Hf₄Ir₄Co₂Ni₂Al₃Ga (Fmm2, orthorhombic) by MACE-MPA-0 (machine-learned potential) => volume of the unit cell 961.0 Å³, number of formula units Z 4, volume per atom 15.02 Å³
TaRuCN (P-6, hexagonal) by PET-OMat-S (machine-learned potential) => conventional cell volume (12 atoms) 135.4 Å³, volume per atom 11.28 Å³
Mn₂Ru₃Al₄ (P-3m1, trigonal) by DFT (r2SCAN) => cell volume 122.5 Å³, number of formula units Z 1
BaAg₂Bi₂ (P2₁/m, monoclinic) by r²SCAN+rVV10 => unit cell volume (Z = 2) 287.4 Å³
CsLiBeTe₂ (Cmme, orthorhombic) by r²SCAN+rVV10 => cell volume (20 atoms) 588.4 Å³
NbSb₅O₆ (I4/mmm, tetragonal) by MACE-MPA-0 (machine-learned potential) => unit cell volume 402.2 Å³, number of formula units Z 2
BaAgCuGeSe₄ (I-4, tetragonal) by r²SCAN+rVV10 => cell volume V (16 atoms) 402.4 Å³
ZrNbSn (I4/mmm, tetragonal) by MS0 => unit cell volume 250.7 Å³, number of formula units Z 4
lonsdaleite-type Sn by DFT (r2SCAN) => cell volume (4 atoms) 141.4 Å³, volume per atom 35.34 Å³
La₁₂UIr₅O₃₆ (P-1, triclinic) by DFT (r2SCAN) => volume of the conventional unit cell 813.2 Å³, number of atoms in the cell 54
Mg₂ZnAs₂ (I4₁/acd, tetragonal) by DFT (r2SCAN) => volume of the conventional unit cell (160 atoms) 3582 Å³, volume per atom 22.39 Å³
ZnSeO₃ (Pbca, orthorhombic) by r²SCAN+rVV10 => unit-cell volume 525.6 Å³, number of formula units Z 8, volume per atom 13.14 Å³
W₄S₆TeSe (Cm, monoclinic) by GFN1-xTB (tight binding) (remark: doubtful: it relaxed to a cell whose proportions differ from the given one's by over 8%) => volume of the conventional unit cell 422.1 Å³, number of atoms in the cell 24
MnAu₃Zn₄ (C2/m, monoclinic) by DFT (r2SCAN) => cell volume 249.8 Å³, number of atoms in the cell 16
Zr5Al2Ge3 (R-3m) by hybrid DFT (HSE06) => conventional cell volume (hexagonal axes) 635.8 Å³, number of formula units Z 3, volume per atom 21.19 Å³
K2CaZnP2 (Ibam) by r²SCAN+rVV10 => cell volume 627.1 Å³, number of atoms in the cell 24
PdNiSn (P4₂/mmc, tetragonal) by DFT (r2SCAN) => unit cell volume 102.3 Å³, number of formula units Z 2
cubic MgZrF₆ by PBE0 => cell volume 509.4 Å³, number of formula units Z 4, volume per atom 15.92 Å³
Ca₃SSe₂ (P-6m2, hexagonal) by PET-OMat-S+D3(BJ) (machine-learned potential) => conventional cell volume 294.6 Å³, number of atoms in the cell 12, volume per atom 24.55 Å³
cubic BaTiO3 (Pm-3m) by DFT (r2SCAN) => unit cell volume 64.27 Å³, number of formula units Z 1
CuZn₃Te₄ (P-43m, cubic) by hybrid DFT (HSE06) => conventional cell volume (Z = 1) 223.9 Å³
SnZnO₂ (Pm, monoclinic) by DFT (r2SCAN) => volume of the conventional unit cell (8 atoms) 119.3 Å³
wurtzite ZnS (P63mc) by revPBE+D3 => volume of the unit cell 76.72 Å³, number of formula units Z 2
Hg4Te3S (P-43m) by SOGGA11 => cell volume 289.3 Å³, number of atoms in the cell 8